Computed values

crystal & symmetry & method & result \\
\hline
MoZr3Se6 & #148 & GGA-PBEsol & unit cell volume (hexagonal axes, 30 atoms) 638.4 Å³; volume per atom 21.28 Å³ \\
ReWSTe3 & #156 & r2SCAN+rVV10 & unit cell volume (Z = 1) 143.3 Å³ \\
Sn8Au2NiCo & #69 & r²SCAN & unit cell volume (Z = 4) 1076 Å³ \\
MoNb2TaC4 & #8 & PET-OMat-S (machine-learned potential) & unit cell volume 178.5 Å³; number of formula units Z 2 \\
NiAs-type ScTe & - & DFT-LDA & unit cell volume 95.93 Å³; number of atoms in the cell 4 \\
PtRbTe & #194 & r²SCAN & unit cell volume (Z = 2) 191.6 Å³ \\
beta-RuTa & - & DFT-LDA & unit cell volume 30.24 Å³; number of formula units Z 1 \\
Mo3Zn2O8 & #186 & GGA-PBE & unit cell volume 294.3 Å³; number of atoms in the cell 26 \\
NbTa2C3 & #71 & PET-OMat-S (machine-learned potential) & unit cell volume 135.6 Å³; number of atoms in the cell 12 \\
SrGe4O9 & #5 & r²SCAN & unit cell volume (Z = 2) 351.1 Å³; volume per atom 12.54 Å³ \\
MgRhBi & Ima2 & r2SCAN+rVV10 & unit cell volume (12 atoms) 239.6 Å³ \\
Al2CoTa & #123 & r²SCAN & unit cell volume (4 atoms) 55.56 Å³ \\